Calculated properties

r²SCAN run on AuZn [P2/m] finished: DOS at EF = 0.22 per eV per atom
r²SCAN run on Ti₃O₃N₂ [Cm] finished: electron density-of-states effective mass = 1.6 mₑ, effective density of states in the conduction band at 300 K = 5.3e+19 per cm³, energy separation to the next conduction band = 0.31 eV, hole effective mass = 2.0 mₑ, hole DOS mass mdh = 3.2 mₑ, hole effective density of states (Nv) at 300 K = 1.4e+20 per cm³
r²SCAN run on Y₂C₃N₆ [C2/m] (remark: without LO-TO splitting) finished: maximum zone-center phonon frequency (no LO-TO splitting) = 2105 cm-1
r²SCAN run on Zr2NiAl3 [R-3m] finished: Ni quadrupolar coupling constant CQ (absolute value) = 7.25 MHz, highest nuclear quadrupole resonance frequency of nickel = 3.63 MHz, principal component of the electric field gradient at the aluminum site = -1.06 ×10²¹ V/m², EFG asymmetry parameter η at the Al site = 0.80, Al quadrupolar coupling constant CQ (absolute value) = 3.76 MHz, highest nuclear quadrupole resonance frequency of aluminum = 1.03 MHz